r²SCAN run on NbFeCoIr [Pmmm] finished: d ln M/d ln V = 2.14, inverse volume compressibility = 211 GPa
r²SCAN run on CsC8 [P6/mmm] finished: phonon energy at which the cumulative resistivity at 77 K reaches 50% of its total = 4.2 meV
r²SCAN run on La2Ir3AgSb4 [P-4m2] finished: imaginary part of the dielectric constant due to interband transitions at 0.5 eV = 48, imaginary part of the dielectric constant due to interband transitions at 0.75 eV = 27, imaginary part of the dielectric constant due to interband transitions at 1 eV = 23, imaginary part of the dielectric constant due to interband transitions at 1.25 eV = 19, imaginary part of the dielectric constant due to interband transitions at 1.5 eV = 14, imaginary part of the dielectric constant due to interband transitions at 2 eV = 11
r2SCAN+rVV10 run on Hf6Pd7Al16 [Fm-3m] finished: net spin moment = 0.00 μB/atom
r2SCAN+U run on RbNa7Co2O6 [C2/m], 300 K finished: 3rd-order/2nd-order force ratio in percent for thermal displacements with classical statistics = 28, 100 × τ_4ph⁻¹/τ_total⁻¹ for heat-carrying modes = 18, percentage contribution of tunneling to thermal conductivity = 35
r2SCAN shifted to the HSE06 gap run on Ba4PuN5 [I4] finished: calculated excess of the optical onset over the energy gap = 0.27 eV, E_onset (direct absorption, α = 10/μm) = 2.32 eV, α_dir(589 nm) = 2.8 per μm, photovoltaic efficiency limit of a 0.5 μm film from direct optical transitions = 20.4 %
r2SCAN+rVV10 run on MnSbSe4 [P2/m], at 300 K finished: phonon frequency below which 50% of the heat is carried = 51 1/cm, phonon frequency below which 90% of the heat is carried = 100 1/cm
r²SCAN run on Zr3Pt3ZnIn2 [Amm2] finished: volume-specific absorption cross-section σ_abs/V of a small sphere in H₂O (400–700 nm) = 12 μm²/μm³, volume-specific absorption cross-section σ_abs/V of a small sphere in H₂O (700–1350 nm) = 4.2 μm²/μm³
HSE12s run on Cd2MgSeTe2 [Cm] finished: calculated direct band gap = 1.961 eV
r²SCAN run on ScZrBi [I4/mmm] finished: formation energy = -0.57 eV atom⁻¹
r2SCAN+U run on MgMn2(BO3)2 [R-3], 600 K finished: median free path ℓ of the phonons that carry heat = 6.5 nm, median vg (heat carriers) = 4.0 km s⁻¹, κ-weighted median phonon relaxation time = 1.4 ps
r2SCAN+rVV10 run on bcc Li (100)/trigonal GeO2 (01-11) junction, lattice match 2 finished: shortest film–substrate distance = 1.83 Å